Computed values

- CuAlSe2(110)/MgSiAs2(110) junction: r2SCAN+rVV10 work of separation (WoS) 0.73 J m-2, distance between the closest film and substrate atoms 2.24 Å, dipole at the interface 0.26 eV
- SbGa3P2As2 (P3m1), at 4 GPa: HSE06 min. optical phonon freq. at Γ (imag. as negative) -35.25 1/cm
- 2H-tantalum(IV) telluride (P63/mmc, No. 194): r2SCAN+rVV10 (remark: the magnetic order is undecided) net magnetization 0.00 μB/atom
- RbNb(AsO4)2 (C2/m): r2SCAN Rb 4p electron count per atom (filled states) 6.0, occupied Rb 4p band centre relative to the VBM -7.70 eV, Nb 4d electron count per atom (filled states) 2.5, occupied Nb 4d band centre relative to the VBM -4.15 eV, As 4s electron count per atom (filled states) 0.5, occupied As 4s band centre relative to the VBM -8.41 eV
- C16H30CrO4P2 (P-1): r2SCAN+rVV10 nearest-neighbour H–C distance 1.09 Å, nearest-neighbour C–O distance 1.16 Å, nearest-neighbour C–P distance 1.84 Å, nearest-neighbour Cr–C distance 1.86 Å
- trigonal Al2 B1 Ga1 P4 (P3m1, No. 156), biaxially strained by +0.5% in the (0001) plane: HSE06 computed band-gap energy 1.53 eV
- RbGdSe2 (R-3m), (10-11) surface, ending in half a plane of Rb over Se: r2SCAN+rVV10 shift of the outer Rb atoms toward the vacuum, relative to the slab midplane 0.17 Å
- Cu6AuGa (P-6m2): r2SCAN shortest Cu–Cu distance 2.52 Å, nearest-neighbour Cu–Au distance 2.62 Å, nearest-neighbour Cu–Ga distance 2.62 Å